DFT results

compound; space group; case; method; remark; result
B2 IrSc; -; -; r²SCAN; -; "mean linear thermal expansion coefficient at 300 K 7.241 10⁻⁶/K; mean Grüneisen parameter at 300 K 1.701; heat capacity at constant pressure at 300 K 46.88 J/(mol K); entropy at 298.15 K 63.46 J/(mol K)"
DyP5; P21/m; -; r²SCAN; -; "vibrational entropy (50 K) 12.0 J/(mol K); vibrational entropy (100 K) 42.0 J/(mol K); vibrational entropy (200 K) 102.0 J/(mol K); vibrational entropy (298 K) 148.8 J/(mol K); vibrational entropy (600 K) 244.2 J/(mol K); vibrational entropy (1000 K) 318.6 J/(mol K)"
monoclinic ScAgSeS; Cm, #8; -; r²SCAN; -; "vibrational entropy (50 K) 23.6 J/(mol K); vibrational entropy (100 K) 58.4 J/(mol K); vibrational entropy (200 K) 112.8 J/(mol K); vibrational entropy (298 K) 149.2 J/(mol K); vibrational entropy (600 K) 216.8 J/(mol K); vibrational entropy (1000 K) 267.2 J/(mol K)"
monoclinic InCuBeSe3; Cm, #8; -; PET-OMAD-S (machine-learned potential); -; "lowest optical phonon at the zone centre (negative if imaginary) 55.61 cm⁻¹; mean linear thermal expansion coefficient at 300 K 6.977 10⁻⁶/K; mean Grüneisen parameter at 300 K 0.759; heat capacity at constant pressure at 300 K 136.98 J/(mol K); entropy at 298.15 K 205.26 J/(mol K)"
Sr3SnO4; R3m; -; PET-MAD, harmonic, at constant volume, on a structure that the potential relaxed and DFT didn't; -; harmonic heat capacity at 298 K by a learned potential 177.6 J/(mol K)
tetragonal AuCu4Ca2Ge3; P-4m2, #115; -; r²SCAN; -; "energy above hull 78 meV/atom; cohesive energy 3.85 eV/atom; states at Fermi level 0.36 per eV per atom; unenhanced Sommerfeld coefficient 8.4 mJ/(mol K²); density 7.07 g/cm³; formation energy with spin-orbit coupling -0.367 eV/atom"
monoclinic GaB3N4; Cm, #8; -; r²SCAN; -; "mean linear thermal expansion coefficient at 300 K 3.765 10⁻⁶/K; mean Grüneisen parameter at 300 K 1.269; heat capacity at constant pressure at 300 K 93.20 J/(mol K); entropy at 298.15 K 56.272 J/(mol K)"
hexagonal Al2Cu3Ti(10-10); P63/mmc, #194; t_film = 3.5 Å; PBEsol+DMFT; -; electronic heat capacity coefficient γ 17.382 mJ/(mol K²)
HfTiGe2Si2; C2; -; PBEsol+DMFT; -; electronic heat capacity coefficient γ 5.250 mJ/(mol K²)
tetragonal Rh2EuAs2; I4/mmm, #139; -; r²SCAN; -; "energy above hull 0.0 meV/atom; cohesive energy 4.68 eV/atom; states at Fermi level 0.52 per eV per atom; unenhanced Sommerfeld coefficient 6.20 mJ/(mol K²); density 8.82 g/cm³"
In2TeSe4; I4/m; -; r²SCAN+rVV10; -; "vibrational entropy (50 K) 51.8 J/(mol K); vibrational entropy (100 K) 123.9 J/(mol K); vibrational entropy (200 K) 226.8 J/(mol K); vibrational entropy (298 K) 292.6 J/(mol K); vibrational entropy (600 K) 412.3 J/(mol K); vibrational entropy (1000 K) 500.5 J/(mol K)"
trigonal Co2Ag2In3Sb3; P3m1, #156; -; PBEsol+DMFT; -; electronic heat capacity coefficient γ 15.31 mJ/(mol K²)
tetragonal Fe2Cr2Y; I4/mmm, #139; -; r²SCAN; -; "energy above hull 318 meV/atom; cohesive energy 3.78 eV/atom; states at Fermi level 0.70 per eV per atom; unenhanced Sommerfeld coefficient 8.20 mJ/(mol K²); density 6.28 g/cm³"
amorphous Ge30Se42Te28; -; -; r²SCAN+rVV10; a learned potential made the glass; "vibrational entropy at 300 K 5.17 k_B per atom; zero-point energy 25.1 meV/atom"
pyrochlore Y2Hf2O7; Fd-3m; -; r²SCAN; -; "isochoric heat capacity (50 K) 46 J/(mol K); isochoric heat capacity (100 K) 103 J/(mol K); isochoric heat capacity (200 K) 179 J/(mol K); isochoric heat capacity (298 K) 218 J/(mol K); isochoric heat capacity (600 K) 256 J/(mol K); isochoric heat capacity (1000 K) 267 J/(mol K)"
cubic SnAuLi2; F-43m, #216; -; r²SCAN; -; "energy above hull 0.0 meV/atom; cohesive energy 3.01 eV/atom; states at Fermi level 0.24 per eV per atom; unenhanced Sommerfeld coefficient 2.32 mJ/(mol K²); density 8.05 g/cm³; formation energy with spin-orbit coupling -0.559 eV/atom"
rhombohedral Al7Zn2Sr3; R-3m, #166; -; r²SCAN; -; "energy above hull 35 meV/atom; cohesive energy 3.07 eV/atom; states at Fermi level 0.36 per eV per atom; unenhanced Sommerfeld coefficient 10.2 mJ/(mol K²); density 3.76 g/cm³"
orthorhombic Pd4YSi; Cmmm, #65; -; r²SCAN; -; "energy above hull 91 meV/atom; cohesive energy 5.00 eV/atom; states at Fermi level 0.44 per eV per atom; unenhanced Sommerfeld coefficient 6.18 mJ/(mol K²); density 8.88 g/cm³"
MnRu3; Imm2; -; r²SCAN; -; "energy above hull 36 meV/atom; cohesive energy 5.55 eV/atom; states at Fermi level 0.78 per eV per atom; unenhanced Sommerfeld coefficient 7.32 mJ/(mol K²); density 11.09 g/cm³"
AgCdAlTe3; Cm; -; r²SCAN+rVV10, harmonic, at constant volume; -; harmonic heat capacity at 298 K by r2SCAN 142.8 J/(mol K)
Mg3ZrNi8; P3m1; -; r²SCAN; -; "energy above hull 18 meV/atom; cohesive energy 4.26 eV/atom; states at Fermi level 0.72 per eV per atom; unenhanced Sommerfeld coefficient 20.3 mJ/(mol K²); density 6.76 g/cm³"
cubic ZrAlSr2O6; Fm-3m, #225; -; r²SCAN; -; "energy above hull 71 meV/atom; cohesive energy 6.19 eV/atom; states at Fermi level 0.29 per eV per atom; unenhanced Sommerfeld coefficient 6.9 mJ/(mol K²); density 5.18 g/cm³"
monoclinic AlTiB2O6; P2/c, #13; -; r²SCAN+U, quasi-harmonic to first order, at constant pressure, with the electrons' part, if any; -; heat capacity at constant pressure at 300 K by r2SCAN+U 149 J/(mol K)
tetragonal Nb2TeSe8; I422, #97; -; r²SCAN+rVV10; -; "energy above hull 3 meV/atom; cohesive energy 4.01 eV/atom; states at Fermi level 0.11 per eV per atom; unenhanced Sommerfeld coefficient 2.8 mJ/(mol K²); density 5.43 g/cm³; formation energy with spin-orbit coupling -0.584 eV/atom"
NbMoPt6; P4/mmm; -; PBEsol+DMFT; -; electronic heat capacity coefficient γ 43.168 mJ/(mol K²)
tetragonal Pb2Rh; I4/mcm, #140; -; PBEsol+DMFT; -; electronic heat capacity coefficient γ 3.867 mJ/(mol K²)
trigonal CoZnCaF6; P-31c, #163; -; r²SCAN+U; -; "isochoric heat capacity (50 K) 35.1 J/(mol K); isochoric heat capacity (100 K) 94.5 J/(mol K); isochoric heat capacity (200 K) 167.4 J/(mol K); isochoric heat capacity (298 K) 194.4 J/(mol K); isochoric heat capacity (600 K) 216.0 J/(mol K); isochoric heat capacity (1000 K) 221.4 J/(mol K)"
monoclinic Pb3NbTi2Mg6; C2/m, #12; -; PBEsol+DMFT; -; electronic heat capacity coefficient γ 26.89 mJ/(mol K²)
tetragonal Ti5Co4Nb; P4/mmm, #123; -; PBEsol+DMFT; -; electronic heat capacity coefficient γ 46.01 mJ/(mol K²)
monoclinic GaSc4Te3; P2/c, #13; -; r²SCAN; -; "energy above hull 29 meV/atom; cohesive energy 4.39 eV/atom; states at Fermi level 0.37 per eV per atom; unenhanced Sommerfeld coefficient 6.96 mJ/(mol K²); density 5.32 g/cm³; formation energy with spin-orbit coupling -1.163 eV/atom"
monoclinic MnAsS; P21/c, #14; -; r²SCAN; -; "energy above hull 231 meV/atom; cohesive energy 3.53 eV/atom; states at Fermi level 0.32 per eV per atom; unenhanced Sommerfeld coefficient 2.25 mJ/(mol K²); density 4.72 g/cm³"
palladseite (Pd17Se15); -; -; r²SCAN; -; "isochoric heat capacity (50 K) 278 J/(mol K); isochoric heat capacity (100 K) 547 J/(mol K); isochoric heat capacity (200 K) 717 J/(mol K); isochoric heat capacity (298 K) 762 J/(mol K); isochoric heat capacity (600 K) 787 J/(mol K); isochoric heat capacity (1000 K) 794 J/(mol K)"